Simulation summary

Compound, Space group, Theory, Result
HfNb₂CN₂, #156, BLYP, volume of the conventional unit cell 71.31 Å³; number of formula units Z 1; volume per atom 11.88 Å³
Ge₃ScGaTe₆, #160, DFT-LDA, volume of the conventional unit cell (hexagonal axes) 874.0 Å³; number of atoms in the cell 33
Ir₃Ni₃Cd₂, #47, GGA-PBEsol, volume of the conventional unit cell (Z = 1) 110.6 Å³
BaN₆ (barium azide), #70, PET-MAD-S 1.6 (machine-learned potential), volume of the conventional unit cell (56 atoms) 970.8 Å³; volume per atom 17.34 Å³